Computed values

compound  symmetry  system  functional  remark  result
CaLaMnNbO6  #7  -  r2SCAN+U  -  largest atomic moment 4.19 μB; magnetisation 0.00 T; lead of parallel spins over the best other order -7 meV per magnetic atom
NiInCr4S8  F-43m  -  DFT-HSE06  -  calculated band gap 1.5 eV
ScSb (scandium antimonide)  #194  -  DFT-HSE06  -  calculated band gap 0.0 eV
SrMg30CrO32  #123  -  DFT-HSE06  -  calculated band gap 2.4 eV
TmCu4Ag  #216  -  DFT-r2SCAN  -  interband ε2 (0.5 eV) 152; interband ε2 (0.75 eV) 54; interband ε2 (1 eV) 20; interband ε2 (1.25 eV) 11; interband ε2 (1.5 eV) 11; interband ε2 (2 eV) 22
HfCoNi2  #123  -  DFT-r2SCAN  -  elastic constant (C11) 281 GPa; elastic constant (C12) 150 GPa; elastic constant (C13) 143 GPa; elastic constant (C33) 306 GPa; elastic constant (C44) 128 GPa; elastic constant (C66) 134 GPa
Li2HoBiS4  P2/m  -  DFT-r2SCAN  -  hole mass (at 14° from c) 0.22 m_e; hole mass (at 14° from the normal to the bc plane) 0.83 m_e; hole mass (along b) 1.1 m_e
Mn4AlSnC2  #187  -  DFT-r2SCAN  -  density 6.53 g/cm³
Li2MgSiSe4  #31  -  r2SCAN+rVV10  -  density 3.41 g/cm³; energy above competing phases 3 meV/atom; cohesive energy 3.71 eV/atom
Sc2InAl2N5  #166  -  DFT-PBEsol  -  lowest optical phonon at the zone centre (negative if imaginary) 99.44 cm⁻¹; mean electronic relative permittivity 8.565; mean lattice thermal conductivity at 300 K 10.88 W/(m K); lattice thermal conductivity across the c axis at 300 K 13.25 W/(m K); lattice thermal conductivity along the c axis at 300 K 6.120 W/(m K); mean lattice thermal conductivity at 300 K with a single isotope of each element 10.88 W/(m K)
Pt6AlGa  #225  1 + 1 superlattice  PET-MAD-S 1.6 (machine-learned potential)  -  formation energy -0.6 eV per atom
Sr2ZnInN  P21/m  -  r2SCAN+rVV10  -  elastic constant (C11) 75.8 GPa; elastic constant (C12) 29.2 GPa; elastic constant (C13) 33.5 GPa; elastic constant (C22) 69.3 GPa; elastic constant (C23) 24.2 GPa; elastic constant (C33) 59.1 GPa
Ta4Mo3Ir  #47  +2.4% biaxial strain in the (001) plane, other dimensions held  DFT-r2SCAN  -  mean distance to the nearest neighbour 2.786 Å; shortest distance from Ta to its first shell of neighbours 2.759 Å; longest distance from Ta to its first shell of neighbours 2.847 Å
RuPdAl2(100) surface  #123  terminated by half a plane of Al, with RuPd beneath  DFT-r2SCAN  -  outer atoms move out from slab middle (Al) -0.28 Å
Co5Al2SiB2  #127  -  DFT-r2SCAN  -  field gradient Vzz (B) -0.48 ×10²¹ V/m²; field gradient's asymmetry (B) 0.46; quadrupole coupling size (B) 0.474 MHz; highest NQR line (B) 0.245 MHz
MoNi3Pt  #2  -  DFT-r2SCAN  -  site moments (Pt) 0.07 μB
cubic ZnSe(110)/SiO2(100) [P41212]  -  -  r2SCAN+rVV10  -  shortest distance across 1.84 Å
HfCu6Al6  #71  -  DFT-r2SCAN  -  plasma frequency 5.10 eV; rms Fermi velocity 6.83 ×10⁵ m/s; resistivity times mean free path 13.8 ×10⁻¹⁶ Ω m²; lowest plasma frequency 4.68 eV; highest plasma frequency 5.70 eV; resistivity times mean free path along best axis 11.1 ×10⁻¹⁶ Ω m²
GaAl8  #139  -  DFT-r2SCAN  -  plasma frequency 10.81 eV; rms Fermi velocity 14.1 ×10⁵ m/s; resistivity times mean free path 6.31 ×10⁻¹⁶ Ω m²; lowest plasma frequency 10.72 eV; highest plasma frequency 10.97 eV; resistivity times mean free path along best axis 6.08 ×10⁻¹⁶ Ω m²
Cr12Al17  #217  -  DFT-r2SCAN  -  nearest neighbours (Cr–Cr) 2.35 Å; nearest neighbours (Cr–Al) 2.64 Å; nearest neighbours (Al–Al) 2.72 Å
marcasite lithium superoxide  -  -  DFT-r2SCAN  -  bulk over shear modulus 1.41; longitudinal sound speed 6.61 km/s; transverse sound speed 3.99 km/s; mean sound speed 4.41 km/s; Debye temperature 632 K; minimum lattice thermal conductivity 1.9 W/(m K)
LiGeBO4  #82  F at the O position, in the growth that favours it most  r2SCAN with HSE06 band edges  further charges may be stable  formation energy with Fermi level at valence band top (charge +1) -2.25 eV; formation energy with Fermi level at valence band top (charge 0) 2.56 eV; formation energy with Fermi level at valence band top (charge -1) 7.28 eV
Tl2PtBrCl5  #107  -  r2SCAN+rVV10  -  band centre from the valence band top (filled shells, Br 4p) -1.71 eV; electrons per atom (filled shells, Cl 3p) 5.3; band centre from the valence band top (filled shells, Cl 3p) -2.07 eV
Rh2S3  Pbcn  (010) surface, ending in S over 2 S, from the bulk band edges  DFT-HSE06  -  surface ionization energy 6.2 eV